Computed values

Q: What does a dielectric-dependent hybrid+SOC give for the BaSnO3/YLuO3 interface grown on YLuO3(001) (remark: this method failed a lab check: barrier for electrons)?
A: The CBO (YLuO3 − BaSnO3) is 4.042 eV.